Computed values

compound & symmetry & functional & remark & result \\
\hline
K1 S1 Tl1 & P3m1 & PET-OMat-S (machine-learned potential) & - & unit cell volume (Z = 1) 101.8 Å³ \\
C1 Si15 & Amm2 & SevenNet-0 (machine-learned potential) & - & cell volume (32 atoms) 606.1 Å³; volume per atom 18.94 Å³ \\
K1 La1 Rb1 S3 Te1 Y1 & Pm & LDA & - & unit cell volume (Z = 1) 230.4 Å³ \\
CaMgCu2Sb2 & P-3m1 & r²SCAN & - & volume of the unit cell (6 atoms) 126.6 Å³; volume per atom 21.10 Å³ \\
Hf1 N4 Ti1 V2 & P2/m & PBEsol & - & volume of the conventional unit cell 75.39 Å³; number of formula units Z 1 \\
rocksalt CrN & - & PBEsol & not the ground state & volume of the conventional unit cell (8 atoms) 66.60 Å³; volume per atom 8.325 Å³ \\
ordered Hf0.5Zr0.5O2 & I41/a & r²SCAN & - & unit cell volume 267.0 Å³; number of atoms in the cell 24; volume per atom 11.12 Å³ \\
Ag1 Si2 Sr1 Zn2 & P-3m1 & r²SCAN & - & unit cell volume (6 atoms) 117.0 Å³ \\
Co2 Cu1 Ni1 Pt2 & I4/mmm & HSE06 & - & conventional cell volume 322.9 Å³; number of formula units Z 4 \\
As1 Ga2 In1 N2 & I-4m2 & PBE & - & volume of the conventional unit cell 201.5 Å³; number of formula units Z 2 \\
Pd1 Sc1 Sn1 Zn1 & F-43m & PET-MAD-S 1.6 (machine-learned potential) & - & volume of the conventional unit cell 282.2 Å³; number of formula units Z 4 \\
Br8 Na1 Pb2 Pu1 & P-1 & r2SCAN+U & - & cell volume V 429.5 Å³; number of formula units Z 1 \\
ScCuOTe & P4/nmm & SCAN+rVV10 & - & conventional cell volume (8 atoms) 131.9 Å³; volume per atom 16.49 Å³ \\
C14H18Br2I2N2 & P-1 & r2SCAN+D4 & - & volume of the conventional unit cell (38 atoms) 463.3 Å³ \\
PrZrCl7 & P42/mmc & r2SCAN+rVV10 & - & unit cell volume (Z = 2) 668.9 Å³ \\
Ca1 Ge1 Hg1 & P63/mmc & PBEsol & - & unit cell volume (Z = 2) 142.0 Å³ \\
CsCrO2 & Fdd2 & r2SCAN+U & - & conventional cell volume 583.7 Å³; number of formula units Z 8 \\
C3HClTe3 & P21/c & r2SCAN+D3(BJ) & - & unit cell volume (Z = 4) 735.4 Å³; volume per atom 22.98 Å³ \\
ZnB12O14(OH)10 & P21/c & r2SCAN+D4 & - & unit cell volume 823.4 Å³; number of atoms in the cell 94; volume per atom 8.760 Å³ \\
CaMg2Rh & Cmcm & r²SCAN & - & volume of the unit cell (16 atoms) 355.4 Å³ \\
O1 Rb1 Se1 Ti1 & Pmm2 & PBE & - & cell volume V 103.5 Å³; number of atoms in the cell 4 \\
Nb2FePd9 & P4/mmm & r²SCAN & - & cell volume (Z = 1) 180.5 Å³ \\
Ga1 In1 N2 & P-4 & r²SCAN & - & cell volume 640.8 Å³; number of formula units Z 12 \\
NbP & P63/mmc & PBEsol & - & volume of the unit cell (4 atoms) 62.00 Å³ \\